{"formula": "orthorhombic Ba2InSe5Y", "sg": "Cmc21", "xc": "r²SCAN+rVV10 and r²SCAN", "remark": "signs depend on the cell's orientation", "piezoelectric modulus d15 [pC/N]": 1.5, "piezoelectric modulus d24 [pC/N]": 6.2, "piezoelectric modulus d31 [pC/N]": -0.9, "piezoelectric modulus d32 [pC/N]": 6.0, "piezoelectric modulus d33 [pC/N]": -1.4}
{"formula": "monoclinic O5Pb3Ti", "sg": "P21", "xc": "DFT-r2SCAN", "remark": "signs depend on the cell's orientation", "piezoelectric modulus d14 [pC/N]": -2.1, "piezoelectric modulus d16 [pC/N]": -4.8, "piezoelectric modulus d21 [pC/N]": -0.2, "piezoelectric modulus d22 [pC/N]": -4.7, "piezoelectric modulus d23 [pC/N]": 0.6, "piezoelectric modulus d25 [pC/N]": 2.6}
{"formula": "tetragonal AgAlSe4Si", "sg": "I-4", "xc": "r²SCAN+rVV10 and r²SCAN", "remark": "signs depend on the cell's orientation", "piezoelectric modulus d14 [pC/N]": 6.3, "piezoelectric modulus d15 [pC/N]": -2.3, "piezoelectric modulus d31 [pC/N]": -1.7, "piezoelectric modulus d36 [pC/N]": 3.4}
{"formula": "tetragonal AgBGeO4", "sg": "I-4", "xc": "DFT-r2SCAN", "remark": "signs depend on the cell's orientation", "piezoelectric modulus d14 [pC/N]": 0.7, "piezoelectric modulus d15 [pC/N]": -4.4, "piezoelectric modulus d31 [pC/N]": 1.7, "piezoelectric modulus d36 [pC/N]": -9.4}
{"formula": "orthorhombic gallium sesquiselenide", "xc": "r²SCAN+rVV10 and r²SCAN", "remark": "signs depend on the cell's orientation", "piezoelectric modulus d15 [pC/N]": 7.0, "piezoelectric modulus d24 [pC/N]": 7.4, "piezoelectric modulus d31 [pC/N]": 1.2, "piezoelectric modulus d32 [pC/N]": 1.3, "piezoelectric modulus d33 [pC/N]": -0.5}
{"formula": "CdSbP", "sg": "C2", "xc": "r²SCAN+rVV10 and r²SCAN", "remark": "signs depend on the cell's orientation", "piezoelectric modulus d36 [pC/N]": -4.1}
{"formula": "HfOSe", "sg": "P213", "xc": "DFT-r2SCAN", "remark": "signs depend on the cell's orientation", "piezoelectric modulus d14 [pC/N]": -6.0}
{"formula": "triclinic Ag2BaS3SeSi", "sg": "P1", "xc": "DFT-r2SCAN", "remark": "signs depend on the cell's orientation", "piezoelectric modulus d21 [pC/N]": -3.4, "piezoelectric modulus d22 [pC/N]": 2.4, "piezoelectric modulus d23 [pC/N]": 1.0, "piezoelectric modulus d24 [pC/N]": -3.2, "piezoelectric modulus d25 [pC/N]": -1.0, "piezoelectric modulus d26 [pC/N]": -0.6}
{"formula": "Sr3YCr2O8", "sg": "P1", "xc": "r²SCAN+U and HSE06", "remark": "signs depend on the cell's orientation", "piezoelectric modulus d21 [pC/N]": 0.9, "piezoelectric modulus d22 [pC/N]": -3.0, "piezoelectric modulus d23 [pC/N]": 0.4, "piezoelectric modulus d24 [pC/N]": 1.9, "piezoelectric modulus d25 [pC/N]": -0.7, "piezoelectric modulus d26 [pC/N]": -1.0}
{"formula": "AgMgP2O7", "sg": "C2", "xc": "r²SCAN and HSE06", "remark": "signs depend on the cell's orientation", "piezoelectric modulus d14 [pC/N]": -9.1, "piezoelectric modulus d16 [pC/N]": 2.6, "piezoelectric modulus d21 [pC/N]": -0.9, "piezoelectric modulus d22 [pC/N]": -0.7, "piezoelectric modulus d23 [pC/N]": 1.3, "piezoelectric modulus d25 [pC/N]": 1.6}
{"formula": "orthorhombic NaH2PO4·2H2O", "sg": "P212121", "xc": "DFT-r2SCAN", "remark": "signs depend on the cell's orientation", "piezoelectric modulus d14 [pC/N]": -1.0, "piezoelectric modulus d25 [pC/N]": -3.2, "piezoelectric modulus d36 [pC/N]": -3.2}
{"formula": "tetragonal Cu4HfS4", "sg": "I-42m", "xc": "DFT-r2SCAN", "remark": "signs depend on the cell's orientation", "piezoelectric modulus d14 [pC/N]": -0.1, "piezoelectric modulus d36 [pC/N]": -2.6}
{"formula": "defect chalcopyrite CdGa2Te4", "sg": "I-4", "xc": "r²SCAN+rVV10 and r²SCAN", "remark": "signs depend on the cell's orientation", "piezoelectric modulus d14 [pC/N]": 3.7, "piezoelectric modulus d15 [pC/N]": 0.2, "piezoelectric modulus d31 [pC/N]": 0.9, "piezoelectric modulus d36 [pC/N]": 4.9}